Calculated properties

When the (11-20) surface of KCuTe (P-6m2) (19.7 Å film) is calculated with HSE06, the calculated minimum direct band gap is 1.865 eV.
When In2Hf2O7 (C2/m, #12) (same cell size and shape as Sc2Hf2O7) is calculated with PBEsol, the calculated minimum direct band gap is 2.745 eV.